First-principles data

crystal; symmetry; method; result
ZrRuN2; R-3m; PET-OMat-S (machine-learned potential); volume of the unit cell (hexagonal axes, 12 atoms) 128.3 Å³
hcp Ta; P63/mmc; PET-OMAD-S (machine-learned potential); "unit cell volume 36.29 Å³; number of atoms in the cell 2"
NaCuS; Fddd; r2SCAN; "unit cell volume 987.8 Å³; number of formula units Z 16"
Au₂Si₃Bi; P6₃/mmc; r2SCAN; "cell volume 248.0 Å³; number of formula units Z 2"